DFT results

compound; space group; case; theory; remark; result
CrBeEr3S7; P63; at 600 K; r2SCAN; -; "median velocity of phonons carrying heat along the best-conducting direction 2.0 km s⁻¹; median relaxation time τ of the heat carriers in the direction of maximum thermal conductivity 4.7 ps"
Al2GaP3; P3m1; +1.6% uniaxial strain along [0001]; GFN1-xTB (tight binding); -; lowest optical phonon frequency at Γ (imaginary shown as negative) 74.78 cm^-1
HgAg2GeSe4; I-42m; -; HSE06+D3; -; volume 25.4 Å^3/atom
ZnTeF6; R-3; -; HSE06; -; "high-frequency dielectric constant 2.63; refraction index 1.62; birefringence magnitude 0.018; normal-incidence reflectivity from ε∞ 0.056; electronic part of the polarisability (αel) 9.66 Å³ per formula unit"
Hf2ON2; I4/mmm; neutral N vacancy, N-rich; r2SCAN; -; formation enthalpy 4.50 eV
WAlScO6; P-31c; -; r2SCAN; -; splitting of the top two valence bands 0.00 eV
RhNiVNb; Pmmm; -; r2SCAN; -; "n(Nb 4d) per atom summed over filled states 4.3; Nb 4d-band center vs. EF (occupied states) -2.75 eV; n(V 3d) per atom summed over filled states 3.9; V 3d-band center vs. EF (occupied states) -1.85 eV; n(Ni 3d) per atom summed over filled states 8.8; Ni 3d-band center vs. EF (occupied states) -2.15 eV"
Zn2Cu4SiGeSe5S3; P1; -; AM05; doubtful: it includes the strain energy of another functional's geometry; formation enthalpy -0.39 eV atom⁻¹
C12H17NO4; C2/c; -; r2SCAN+rVV10; -; "density of states effective mass for electrons 14 m0; effective DOS Nc (T = 300 K) 1.3e+21 per cm³; energy of the next conduction band above the lowest one 0.00 eV; effective mass of holes 27 m0; hole density-of-states effective mass 21 m0; effective valence band density of states (300 K) 2.3e+21 per cm³"
Sr4Nb2O9; P63/m; -; HSE06, of the electrons alone, at long wavelengths; -; "birefringence magnitude 0.107; refraction index 1.839"
CaSr2Ra3Se3Te3; Cm; -; r2SCAN+D3(BJ)-ATM; -; hole conductivity effective mass (directional harmonic mean) 0.495 m0
Ga3Ba4Ge; Pmm2; -; r2SCAN; -; net spin moment 0.00 μB/atom